YB3O6 in Ibam, Y vacancy
functional: hybrid DFT (HSE06)
remark: further charges may be stable
E(+/2−) - E_VBM: 1.86 eV
E_CBM - E(+/2−): 5.07 eV
E(2−/3−) - E_VBM: 2.06 eV
E_CBM - E(2−/3−): 4.87 eV

Y3ScO6 in Ia-3, Sc vacancy
functional: r2SCAN with HSE06 band edges
ZPL energy for electron capture by the -2 charge state: 3.63 eV
reorganisation energy λ for electron capture by a centre of charge -2: 1.19 eV
⟨ħω⟩ (e⁻ capture, initial q = -2): 52 meV
lower bound on the HR factor for electron capture at charge -2: 22.8
classical barrier for nonradiative electron capture in the -2 charge state: 1.25 eV
photoluminescence peak energy for radiative recombination of a conduction-band electron with the defect in charge state -2: 2.44 eV

Ca3Pd8Pt in R-3m
functional: DFT (r2SCAN)
L*: 82
CIELAB a*: 0.00
color parameter b*: 7
CIELAB chroma: 7

amorphous HfSiYOxNy (Hf:Si:Y = 59:23:18, O:N = 76:24)
functional: r2SCAN+rVV10
remark: a learned potential made the glass; this method failed its lab check; its conductivities tend to be low
harmonic Allen-Feldman heat conductivity at room temperature: 0.735 W/m·K
300 K thermal diffusivity: 0.316 mm²/s